Calculated properties

| Formula | Space group | Theory | Remark | Heat of formation [eV atom⁻¹] |
|---|---|---|---|---|
| Zr4NbN4 | I4/m, tetragonal | WC | doubtful: it includes the strain energy of another functional's geometry | -1.70 |
| Ni4AgAl5 | P4/mmm, tetragonal | MS-PBEl | doubtful: it includes the strain energy of another functional's geometry | -0.59 |
| Mg2Sn2SbP3 | C2 | r²SCAN+rVV10 | - | -0.33 |
| Na2TlGaSe4 | I-42m, tetragonal | r²SCAN+rVV10 | - | -0.83 |
| HfZrSn | I4mm | LDA | - | -0.42 |
| Cs2MnI6 | Fm-3m, cubic | vdW-DF2 | doubtful: it includes the strain energy of another functional's geometry | -1.41 |
| Rb3SiH7 | P4/mbm, tetragonal | r2SCAN | - | -0.25 |
| Ga3Sn2 | R-3m, rhombohedral | r2SCAN | - | 0.14 |
| Cm2O2Se | P-3m1, trigonal | r2SCAN | - | -3.19 |
| BiGaO3 | Pm, monoclinic | r²SCAN+rVV10 | - | -1.73 |
| BaAg3F6 | Cmmm, orthorhombic | r2SCAN | - | -2.08 |
| Mn3Sn | P63/mmc | rev-vdW-DF2 | - | 0.10 |
| Rb2AgFeF6 | Fm-3m, cubic | r²SCAN+U | - | -2.58 |
| Pd9Pt2Sb | P4/mmm, tetragonal | r2SCAN | - | -0.15 |
| BaRu2SnO6 | P4/mmm, tetragonal | r²SCAN+rVV10 | doubtful: it includes the strain energy of another functional's geometry | -1.59 |
| Mg8In2Bi | C2/m, monoclinic | r2SCAN | - | -0.09 |